With r²SCAN, we obtain for the (100) facet of aluminium nitride (AlN) (Pmn21) a specific surface energy of 2.63 J m-2. With r²SCAN, we obtain for the (001) facet of Cs2BaSiO4 (P21/c) a specific surface energy of 0.40 J m-2. With r²SCAN, we obtain for the (010) facet of Ba3Al2Ge4 (C2/m) (slab thickness = 4.3 Å) (remark: doubtful: it includes the strain energy of another functional's geometry) a specific surface energy of 0.79 J m-2. Calculations on the (10-11) facet of μ-Nb7Fe6 (slab thickness = 12.6 Å) with GGA-PBEsol yield a specific surface energy of 3.09 J m-2. Calculations on the (001) facet of stannite CuZn2GaSe4 with r²SCAN yield a specific surface energy of 0.57 J m-2. Calculations on the (10-1) surface of BiAl(BO3)2 (C2) (ending in O over O and O) with r²SCAN yield a specific surface energy of 0.95 J m-2. With r²SCAN, we obtain for the (101) facet of ZrTi2Al4 (I4/mmm) (terminated by 2 Al, with Ti beneath) a specific surface energy of 1.80 J m-2. With r²SCAN, we obtain for the (11-1) surface of AgGe2As3 (Cc) a specific surface energy of 0.46 J m-2. With r²SCAN, we obtain for the (001) facet of Rb2PaF7 (C2/c) (F-terminated, with F and Rb beneath) a specific surface energy of 0.26 J m-2. With r²SCAN, we obtain for the (001) facet of Ag2CdSiS4 (I-42m) (remark: may be polar) a specific surface energy of 1.13 J m-2. Calculations on the (100) facet of Mn3Cu2 (I4/mmm) with r²SCAN yield a specific surface energy of 1.84 J m-2. With r²SCAN, we obtain for the (11-20) surface of BaSr2MgSi2O8 (P-3m1) (ending in 2 O over BaSr2MgSi2O4) a specific surface energy of 1.07 J m-2.